First-principles data

Calculations on Mg2C3 (C2/m, monoclinic) with DFT-r2SCAN yield a per cent change in a-axis length for a unit-cell volume change of 1 per cent of 0.27, a percent change in lattice parameter b per 1% change in volume of 0.38 and a percent c-axis strain at 1% volumetric strain of 0.40. With r²SCAN+U, we obtain for Mg3FeSi2O8 (Pmc21, orthorhombic) a per cent change in a-axis length for a unit-cell volume change of 1 per cent of 0.31, a percent change in lattice parameter b per 1% change in volume of 0.23 and a percent c-axis strain at 1% volumetric strain of 0.47. With DFT-r2SCAN, we obtain for ScCoSi (Pnma) a per cent change in a-axis length for a unit-cell volume change of 1 per cent of 0.37, a percent change in lattice parameter b per 1% change in volume of 0.27 and a percent c-axis strain at 1% volumetric strain of 0.36. With DFT-r2SCAN, we obtain for α-MnAs a per cent change in a-axis length for a unit-cell volume change of 1 per cent of 0.28 and a percent c-axis strain at 1% volumetric strain of 0.43. With DFT-r2SCAN, we obtain for Th2Pd2In (P4/mbm, tetragonal) a per cent change in a-axis length for a unit-cell volume change of 1 per cent of 0.38 and a percent c-axis strain at 1% volumetric strain of 0.24. Calculations on TiSe (Pnma, orthorhombic) with DFT-r2SCAN yield a per cent change in a-axis length for a unit-cell volume change of 1 per cent of 0.25, a percent change in lattice parameter b per 1% change in volume of 0.38 and a percent c-axis strain at 1% volumetric strain of 0.37. With r²SCAN+rVV10, we obtain for SbSe2 (C2/m, monoclinic) a per cent change in a-axis length for a unit-cell volume change of 1 per cent of 0.53, a percent change in lattice parameter b per 1% change in volume of 0.19 and a percent c-axis strain at 1% volumetric strain of 0.50. Calculations on B19 TiPt with DFT-r2SCAN yield a per cent change in a-axis length for a unit-cell volume change of 1 per cent of 0.31, a percent change in lattice parameter b per 1% change in volume of 0.33 and a percent c-axis strain at 1% volumetric strain of 0.36. Calculations on TiAl3-type TaNi3 with DFT-r2SCAN yield a per cent change in a-axis length for a unit-cell volume change of 1 per cent of 0.33 and a percent c-axis strain at 1% volumetric strain of 0.34. Calculations on ordered AlAs0.5P0.5 (I-42d, tetragonal) with DFT-r2SCAN yield a per cent change in a-axis length for a unit-cell volume change of 1 per cent of 0.34 and a percent c-axis strain at 1% volumetric strain of 0.33. Calculations on CdAlAsSe (R3m, rhombohedral) with r²SCAN+rVV10 yield a per cent change in a-axis length for a unit-cell volume change of 1 per cent of 0.36 and a percent c-axis strain at 1% volumetric strain of 0.28. With r²SCAN+U, we obtain for ZnVO3 (Cmcm, orthorhombic) a per cent change in a-axis length for a unit-cell volume change of 1 per cent of 0.39, a percent change in lattice parameter b per 1% change in volume of 0.26 and a percent c-axis strain at 1% volumetric strain of 0.35.